DFT results

| crystal | space group | theory | ΔH_f [eV atom⁻¹] |
|---|---|---|---|
| Rb5Li6B11O22 | C2 | r2SCAN | -2.5 |
| TiSn3S6Se2 | R-3m | r2SCAN | -0.7 |